DFT results

| Compound | Space group | Method | Result |
|---|---|---|---|
| BiGa$_{3}$Te$_{6}$ | R3m | r2SCAN+rVV10 | formation energy -0.21 eV/atom |
| Ca$_{2}$Pb$_{3}$SnTe$_{6}$ | C2/m | r2SCAN+rVV10 | energy above hull 19 meV/atom; cohesive energy 3.60 eV/atom; density 6.61 g/cm³; formation energy with spin-orbit coupling -0.861 eV/atom |